formula; space group; method; result
cubic CeNaFr2F6; Fm-3m; r²SCAN+U; "magnitude of the Ce spin magnetic moment with spin-orbit coupling 0.93 Bohr magnetons; net spin magnetisation including spin-orbit coupling 0.99 μB per formula unit"
orthorhombic La3Fe2Cr2CmO12; Pmm2; r²SCAN+U; "magnitude of the Fe spin magnetic moment with spin-orbit coupling 3.90 Bohr magnetons; magnitude of the Cr spin magnetic moment with spin-orbit coupling 2.34 Bohr magnetons; magnitude of the Cm spin magnetic moment with spin-orbit coupling 6.35 Bohr magnetons"